Calculated properties

At the DFT (r2SCAN) level, Fe replacing Rh in BaRh₂P₂ (I4/mmm) (1 in 10) shows a substitution energy of 0.7 eV.

At the MACE-MPA-0 (machine-learned potential) level, Zn replacing Ga (site 1 of 3) in Sr₂Au₃Ga₄Sb (C222) (1 in 12) shows a substitution energy of 0.2 eV.

According to DFT-PBEsol, P replacing Ge (site 4 of 5) in ordered Sn₀.₁Ge₀.₉ (Cm) (1 in 27) has a substitution energy of 0.5 eV.

At the DFT-PBEsol level, Ta replacing Nb in Cs₂RbNbOF₅ (I4mm) (1 in 4) (remark: doubtful: a missing or small moment may come from starting with too little spin, or none) shows a substitution energy of 0.1 eV.